Calculated properties

Task: estimate the r²SCAN+U+rVV10 result for TlFeCl3 (thallium iron trichloride) [Cmmm].
Answer: cell volume 237.5 Å³ and number of formula units Z 2

Q: What does PET-OMat-S+D3(BJ) (machine-learned potential) give for Bi2Sb4Te9 [C2/m]?
A: The cell volume (Z = 2) is 980.2 Å³ and the volume per atom is 32.67 Å³.

Task: estimate the HSE06+D3 result for TiSn2S5Se [Cm].
Answer: unit cell volume (18 atoms) 410.3 Å³

Q: What does HSE12s give for SnCSi [Imm2]?
A: The volume of the conventional unit cell is 202.5 Å³ and the number of formula units Z is 4.

Task: estimate the GGA-PBEsol result for Ag2Cu2Al3 [I4mm].
Answer: unit cell volume 202.2 Å³ and number of atoms in the cell 14

Q: What does PET-OMat-S (machine-learned potential) give for MnNiAgGe [F-43m]?
A: The volume of the conventional unit cell is 232.3 Å³ and the number of atoms in the cell is 16.

Task: estimate the GFN1-xTB (tight binding) result for ZrSe2 (zirconium diselenide) [Fm-3m].
Answer: unit cell volume 278.3 Å³, number of atoms in the cell 12 and volume per atom 23.19 Å³

Q: What does r²SCAN give for BeSiS3 [C222_1]?
A: The volume of the conventional unit cell (20 atoms) is 364.2 Å³.

Q: What does GGA-PBE give for TiSi (titanium monosilicide) [Cmmm]?
A: The volume of the unit cell is 58.57 Å³ and the number of formula units Z is 2.

Task: estimate the r²SCAN+U result for SrCe2O4 [Pnma].
Answer: conventional cell volume (Z = 4) 456.4 Å³

Task: estimate the MACE-MPA-0 (machine-learned potential) result for InPd4Sb3 [Imm2].
Answer: unit-cell volume (16 atoms) 335.3 Å³

Task: estimate the GGA-PBEsol result for Y2CoCrO6 [R-3].
Answer: unit-cell volume (hexagonal axes, Z = 3) 308.5 Å³

Q: What does DFT-LDA give for WSnS2Se2 [P-6m2]?
A: The volume of the unit cell is 121.4 Å³, the number of atoms in the cell is 6 and the volume per atom is 20.24 Å³.

Task: estimate the GGA-PBEsol result for Ta5Mn3 [P4/mmm].
Answer: unit cell volume 119.3 Å³ and number of atoms in the cell 8

Q: What does r²SCAN give for InScAl2N4 [I-4m2]?
A: The unit cell volume (16 atoms) is 164.7 Å³.

Q: What does GGA-PBEsol give for CsKH2F4 [I422]?
A: The unit cell volume is 257.1 Å³ and the number of formula units Z is 2.

Q: What does GGA-PBE give for Cu2Sb (dicopper antimonide) [P4/nmm]?
A: The unit cell volume (6 atoms) is 99.52 Å³.

Q: What does GGA-PBE give for HfTiN2 [P-6m2]?
A: The volume of the unit cell is 43.01 Å³ and the number of formula units Z is 1.

Task: estimate the r²SCAN+rVV10 result for CsPTeO6 [P312].
Answer: volume of the unit cell (Z = 1) 138.7 Å³ and volume per atom 15.41 Å³

Task: estimate the r²SCAN result for Ba3Mn2O8 [R-3m].
Answer: unit cell volume (hexagonal axes) 606.5 Å³ and number of atoms in the cell 39

Q: What does SevenNet-0 (machine-learned potential) give for Ge7C [P3m1] (remark: doubtful: it relaxed to a cell whose proportions differ from the given one's by over 8%)?
A: The unit-cell volume (8 atoms) is 160.8 Å³.

Task: estimate the DFT-LDA result for YV2Ga2 [I4/mmm].
Answer: volume of the conventional unit cell (Z = 2) 165.1 Å³

Q: What does r²SCAN+U+rVV10 give for CrP2O6 [I4/mmm]?
A: The unit cell volume is 560.9 Å³, the number of atoms in the cell is 36 and the volume per atom is 15.58 Å³.

Task: estimate the GGA-PBEsol result for Zn4S3Se [Pm].
Answer: volume of the unit cell 160.0 Å³, number of formula units Z 1 and volume per atom 20.01 Å³